With r²SCAN, we obtain for Co5Ni7B4 (P1) (remark: doubtful: the cells may differ in a second way, such as a distortion that only some of them made, so their differences needn't come from the stated change) an excess enthalpy over a mechanical mixture of I-42m Ni3B and I-42m Co3B of 28.09 meV/atom.